First-principles data

ordered CdTe$_{0.5}$Se$_{0.5}$ (R3m, No. 160) was studied in HSE06, where its theoretical least direct gap equals 1.06 eV, its theoretical band gap with spin-orbit coupling equals 0.77 eV and its theoretical least direct gap with spin-orbit coupling equals 0.77 eV.
Within r²SCAN, Al$_5$PdCo$_2$Ti$_2$ (P4/mbm, No. 127) is found to have an absorption of a small sphere in water (400 to 700 nm) of 15 μm²/μm³ and an absorption of a small sphere in water (700 to 1350 nm) of 4.0 μm²/μm³.
L-Ta$_3$LiO$_8$ was studied in r²SCAN, where its mean electron effective mass equals 2.70 electron masses.
elpasolite K2NaScF6 (Fm-3m) was studied in HSE06, where its theoretical least direct gap equals 9.20 eV.
CdNiLa (P$\bar{6}$2m, No. 189) was studied in PBEsol, where its volume equals 21.2 Å³ per atom.
Ba$_3$As$_2$ (P$\bar{3}$m1, No. 164) was studied in PET-OMAD-S (machine-learned potential), where its volume equals 36.6 Å³ per atom.
Hg2Be2S3Te (P4mm) was studied in PET-OMat-S (machine-learned potential), where its lowest optical phonon at the zone centre (negative if imaginary) equals -244.2 cm⁻¹.
Within PBEsol, Zn$_2$Pd (P4/mmm, No. 123) is found to have a formation energy of -0.32 eV per atom.
ordered Ga$_{0.4}$Sc$_{0.4}$Al$_{0.2}$N (R3m, No. 160) was studied in PET-OMat-S (machine-learned potential) (remark: without LO-TO splitting), where its highest zone-center phonon frequency equals 699 cm⁻¹.
Within r2SCAN+rVV10 with HSE06 band edges, Eu on Cu's site in Tl3Cu3Ta2S8 (C2) (site 4c at 0.13 0.25 0.68) is found to have a unpaired electrons (charge +1) of 7 and a unpaired electrons (charge 0) of 8.
tetragonal BiOBr (P4/nmm) (at 300 K) was studied in r2SCAN+rVV10, where its median speed (heat carriers along the best direction) equals 1.7 km/s and its median lifetime (heat carriers along the best direction) equals 11 ps.
Within r2SCAN+rVV10, ordered Ba$_{0.5}$Ca$_{0.5}$S (R$\bar{3}$m, No. 166) is found to have a distance to the next valence band of 0.03 eV.